compound	space group	functional	remark	result
InSc2N3	Immm	PBEsol	-	volume of the unit cell 139.3 Å³; number of atoms in the cell 12
Ba4Zr3S10	I4/mmm	r²SCAN+SOC	-	cell volume 901.7 Å³; number of atoms in the cell 34
Ca₃PtO₆	R3̄	r2SCAN	-	volume of the conventional unit cell (hexagonal axes) 832.2 Å³; number of atoms in the cell 60; volume per atom 13.87 Å³
perite (PbBiO₂Cl)	-	LDA	-	volume of the unit cell (Z = 4) 368.6 Å³
La₃Si₂	P4/mbm	HSE06	-	unit-cell volume 281.7 Å³; number of formula units Z 2; volume per atom 28.17 Å³
Ac₃WO₇	Cmcm	r²SCAN+U	-	conventional cell volume 723.4 Å³; number of atoms in the cell 44; volume per atom 16.44 Å³
YMg₅	P6/mmm	r²SCAN+SOC	-	unit cell volume (Z = 1) 150.0 Å³
Y₄TiIr₅	P4/mmm	r2SCAN	-	volume of the unit cell 188.4 Å³; number of atoms in the cell 10
KLaGeF₆	P3	PBEsol	-	cell volume 138.0 Å³; number of formula units Z 1; volume per atom 15.33 Å³
ZrHf2CN2	Imm2	PBEsol	-	cell volume V 142.1 Å³; number of formula units Z 2; volume per atom 11.84 Å³
Hf₂PdSb₃	P4̄m2	HSE06	-	conventional cell volume (Z = 1) 130.8 Å³
orthorhombic aluminum tungstate	-	r²SCAN+D3	D3 may have made this false	unit cell volume 1032 Å³; number of formula units Z 4; volume per atom 15.17 Å³